Q: What does r2SCAN give for rhombohedral Ag7Nb(SO4)6 [No. 148]?
A: The number of electrons in occupied 4d states per Ag atom is 10, the normalized first moment of the occupied Ag 4d projected density of states about the VBM is -1.13 eV, the number of electrons in occupied 4d states per Nb atom is 2.6, the normalized first moment of the occupied Nb 4d projected density of states about the VBM is -6.32 eV, the number of electrons in occupied 3p states per S atom is 1.2 and the normalized first moment of the occupied S 3p projected density of states about the VBM is -7.42 eV.